DFT results

## IrGaSe<sub>3</sub> [P2<sub>1</sub>/m, #11]
r²SCAN+rVV10 results
distance between the nearest gallium and selenium atoms: 2.36 angstrom
distance between the nearest iridium and selenium atoms: 2.46 angstrom

## InNi<sub>6</sub>Zr [P4/mmm, #123]
r2SCAN results
ε<sub>2</sub>^inter(3 eV): 15
ε<sub>2</sub>^inter(5 eV): 6.8

## Rh<sub>4</sub>CaGe<sub>6</sub> [I-42m, #121]
PBEsol results
modulus of rigidity (G): 65 GPa
modulus of elasticity: 168 GPa

## CCl<sub>2</sub>F<sub>2</sub> (100) [Fdd2, #43]
r²SCAN+rVV10 results
E<sub>surf</sub>: 0.10 J/m²